According to rev-vdW-DF2, SnNaAs in P6$_3$mc has a total spin moment of 0.00 μB per formula unit.
At the r²SCAN+rVV10 level, Cu$_2$LaSb$_2$ in P4/nmm shows a net magnetic moment per f.u. of 0.00 μB.
According to DFT (r2SCAN), ZnCoMg$_2$ in Imm2 has a net moment per formula unit of 0.00 μB.
According to r²SCAN+rVV10, Ag$_3$SbO$_4$ in P4$_1$22 has a net magnetic moment of 0.00 μB per formula unit.
At the DFT (r2SCAN) level, NiLaH$_6$ in R$\bar{3}$m shows a magnetic moment per formula unit of 0.00 μB.
At the DFT (r2SCAN) level, W$_3$Ti in Fm$\bar{3}$m shows a net magnetic moment per f.u. of 0.00 μB.
At the DFT (r2SCAN) level, Au$_{12}$As in R$\bar{3}$ shows a magnetic moment per formula unit of 0.00 μB.
At the hybrid DFT (HSE06) level, VCoBa$_2$O$_6$ in Pmm2 (remark: another spin order may be lower) shows a total spin moment per formula unit of 3.04 μB.